Calculated properties

W2PtPd3 (space group Pmm2, no. 25) was studied in GGA-PBEsol, where its ρ(300 K) equals 17 μΩ cm.